Task: estimate the r2SCAN result for Ru$_{2}$MgSb in Fm$\bar{3}$m, #225.
Answer: unscreened Drude plasma frequency ħω_p 5.73 eV, lowest volume plasmon energy E$_{p}$ 1.36 eV, transparency window width above the plasmon energy 0.00 eV, α$_{s}$ (opaque sample) 47 %, VLT (10 nm film) 26 % and average interband ε₂ between 800 and 2500 nm 3.1